Simulation summary

Mg2GaCr3S8 (space group R-3m), at a temperature of 600 K; r2SCAN; wavenumber below which vibrational modes carry 50% of the heat current: 54 cm⁻¹; wavenumber below which vibrational modes carry 90% of the heat current: 160 cm⁻¹
Ti2Se (space group Pnma), at a temperature of 300 K; r2SCAN; wavenumber below which vibrational modes carry 50% of the heat current: 73 cm⁻¹; wavenumber below which vibrational modes carry 90% of the heat current: 157 cm⁻¹
BaBiO(BO3) (space group Pnma), at 600 K; r2SCAN; wavenumber below which vibrational modes carry 50% of the heat current: 42 cm⁻¹; wavenumber below which vibrational modes carry 90% of the heat current: 175 cm⁻¹
Lu2Si2O7 (space group P43212), at 600 K; r2SCAN; wavenumber below which vibrational modes carry 50% of the heat current: 64 cm⁻¹; wavenumber below which vibrational modes carry 90% of the heat current: 131 cm⁻¹
ordered Sc2Se2.5S0.5 (space group C2/m), at a temperature of 300 K; r2SCAN; wavenumber below which vibrational modes carry 50% of the heat current: 49 cm⁻¹; wavenumber below which vibrational modes carry 90% of the heat current: 121 cm⁻¹
wolframite-type GaTaO4 (space group P2/c), at 300 K; r2SCAN; wavenumber below which vibrational modes carry 50% of the heat current: 72 cm⁻¹; wavenumber below which vibrational modes carry 90% of the heat current: 280 cm⁻¹
MnSeO4 (space group Pnma), at 300 K; r2SCAN+U; wavenumber below which vibrational modes carry 50% of the heat current: 57 cm⁻¹; wavenumber below which vibrational modes carry 90% of the heat current: 209 cm⁻¹
Ni5Al3 (space group Cmmm), at a temperature of 600 K; r2SCAN; wavenumber below which vibrational modes carry 50% of the heat current: 101 cm⁻¹; wavenumber below which vibrational modes carry 90% of the heat current: 181 cm⁻¹